{"formula": "Zn2PaNpO8", "sg": "C2/m", "xc": "r2SCAN + SOC", "VB spin splitting [meV]": 0.00, "spin-splitting parameter α of the valence band [eV Å]": 0.00, "conduction band spin-splitting energy [meV]": 0.00, "spin-splitting coefficient α for conduction electrons [eV Å]": 0.00}
{"formula": "HfTi2S6", "sg": "P-31m", "xc": "r2SCAN + SOC", "VB spin splitting [meV]": 0.00, "spin-splitting parameter α of the valence band [eV Å]": 0.00, "conduction band spin-splitting energy [meV]": 0.00, "spin-splitting coefficient α for conduction electrons [eV Å]": 0.00}
{"formula": "Sr2OBrCl", "sg": "C2/m", "xc": "r2SCAN + SOC", "VB spin splitting [meV]": 0.00, "spin-splitting parameter α of the valence band [eV Å]": 0.00, "conduction band spin-splitting energy [meV]": 0.00, "spin-splitting coefficient α for conduction electrons [eV Å]": 0.00}
{"formula": "C2H10ClN2O2P", "sg": "P21", "xc": "r2SCAN + SOC", "VB spin splitting [meV]": 9, "conduction band spin-splitting energy [meV]": 0.00}
{"formula": "Mg3MoN4", "sg": "Pmn21", "xc": "r2SCAN + SOC", "VB spin splitting [meV]": 0.00, "conduction band spin-splitting energy [meV]": 0.00}
{"formula": "wurtzite-stannite Cu2ZnSiS4", "xc": "r2SCAN + SOC", "VB spin splitting [meV]": 1, "spin-splitting parameter α of the valence band [eV Å]": 0.07, "conduction band spin-splitting energy [meV]": 0.00}
{"formula": "CaPb2SnCl8", "sg": "P2/m", "xc": "r2SCAN + SOC", "VB spin splitting [meV]": 0.00, "spin-splitting parameter α of the valence band [eV Å]": 0.00, "conduction band spin-splitting energy [meV]": 0.00, "spin-splitting coefficient α for conduction electrons [eV Å]": 0.00}
{"formula": "CaTaF7", "sg": "P21/m", "xc": "r2SCAN + SOC", "VB spin splitting [meV]": 0.00, "spin-splitting parameter α of the valence band [eV Å]": 0.00, "conduction band spin-splitting energy [meV]": 0.00, "spin-splitting coefficient α for conduction electrons [eV Å]": 0.00}